First-principles data

crystal	symmetry	system	functional	remark	absolute Seebeck coefficient S(T = 600 K) at doping level N = 1e+18 cm⁻³ [μV K⁻¹]	absolute Seebeck coefficient S(T = 600 K) at doping level N = 1e+19 cm⁻³ [μV K⁻¹]	absolute Seebeck coefficient S(T = 600 K) at doping level N = 1e+20 cm⁻³ [μV K⁻¹]	absolute Seebeck coefficient S(T = 600 K) at doping level N = 1e+21 cm⁻³ [μV K⁻¹]
ThO2	Fm-3m	holes	r2SCAN with spin–orbit coupling	-	850	651	454	260
antiperovskite Sr3PN	#221	p-type transport	HSE06 with spin–orbit coupling	-	582	385	199	73
B1 Ga1 O4 Sn1	#62	p-type transport	r2SCAN with spin–orbit coupling	-	669	471	276	104
Li1 Mo1 S2	#2	p-type transport	HSE06 with spin–orbit coupling	-	782	584	386	188
niobium monoarsenide	#109	p-type transport	HSE06 with spin–orbit coupling	-	0	5	50	56
O7 Ta1 Y3	#63	mobile electrons	r2SCAN with spin–orbit coupling	-	-720	-522	-325	-138
Mg1 Sb4 Se7	#12	p-type transport	r2SCAN with spin–orbit coupling	The undoped crystal's own electrons and holes change the coefficient by 10 μV/K or more up to 10¹⁸ per cm³ at 600 K and up to 10¹⁹ at 900 K, and the second set's often at heavier doping and lower temperature too. Those values, of which some even have their sign reversed, hang on the gap, and on giving electrons and holes the same relaxation time. r2SCAN usually makes a gap too narrow. HSE06 gives these bands a gap of 0.57 eV	273	464	281	102
Ba1 Bi1 O5 V1	#2	mobile electrons	r2SCAN with spin–orbit coupling	-	-746	-548	-350	-152